Crystal, Symmetry, System, experimental value, Functional, Remark, Result
juangodoyite Na2Cu(CO3)2, -, -, "density = 2.984 g/cm³ (juangodoyite, powder, calculated from X-ray cell)", r2SCAN+U, -, density 3.01 g/cc; decomposition energy ΔEd (compound minus competing phases) -28 meV per atom
baddeleyite-type HfO2, -, C-H pair (C_O–H_i), -, PBE0, C_O–H_i(+7) may not be converged; C_O–H_i(+5) may not be converged, (7+/5+) CTL above the VBM 1.73 eV
Ir3 Si2 Zr1, C2/m, -, -, r²SCAN, -, mean net atomic charge of Zr from Bader analysis 1.87 e; mean net atomic charge of Ir from Bader analysis -1.50 e; mean net atomic charge of Si from Bader analysis 1.31 e
alpha-PbO2, -, uniaxial [100] strain of -2.4%, "unstrained PbO2 (β, P42/mnm): optical gap = 1.7 eV", HSE, -, theoretical VBM–CBM gap 0.2 eV
K3 Sb1 Se3(110), P2_13, "K termination above Se and 2 Se, from the bulk band edges", -, HSE, -, surface ionization energy 3.9 eV
Ir1 Rh1 Sc3 Sn1, I4/mmm, -, -, r²SCAN, -, electronic density of states near the Fermi level (within about 0.4 eV) 0.454 states/eV per atom
B1 K1 Li2 N2, I4/mmm, -, -, r²SCAN, -, formation energy -0.9 eV atom⁻¹
Ca4ZnO5, I4, -, -, r²SCAN, -, theoretical VBM–CBM gap 3.9 eV
Ca6 Ga1 N5, P6_3/mcm, Ga-site Si, -, DD-RSH-CAM, -, (1+/0) CTL above the VBM 2.07 eV; (1+/0) CTL below the CBM 0.03 eV
Ca6Si2O, P21/c, -, -, r²SCAN, -, Bader volume averaged over Ca sites 16.0 Å3; Bader volume averaged over Si sites 49.7 Å3; Bader volume averaged over O sites 16.4 Å3
CrNi7, P4/mmm, -, -, r²SCAN, -, electronic density of states near the Fermi level (within about 0.2 eV) 1.399 states/eV per atom; spin polarisation near the Fermi level -22.16 %
Cu1 O6 Ru1 Sr1, C2, -, -, r²SCAN, -, atomic volume 13 Å3/atom